{"formula": "gallium arsenide", "case": "(In_Ga + Vac_Ga) complex", "xc": "r2SCAN", "remark": "In_Ga–v_Ga can rearrange into a lower defect", "transition level ε(−/0) measured from the VBM [eV]": 0.10, "transition level ε(2−/−) measured from the VBM [eV]": 0.32, "transition level ε(3−/2−) measured from the VBM [eV]": 0.60}
{"formula": "ordered Rb₀.₅Na₀.₅ZnAs", "sg": "P3̄m1", "xc": "PET-OMat-S (machine-learned potential)", "Voigt–Reuss–Hill shear modulus [GPa]": 22.67, "Young's modulus (Voigt–Reuss–Hill average) [GPa]": 54.86, "elastic stiffness coefficient c11 [GPa]": 103.4, "elastic stiffness coefficient c12 [GPa]": 26.19, "elastic stiffness coefficient c13 [GPa]": 7.65, "elastic stiffness coefficient c33 [GPa]": 36.48}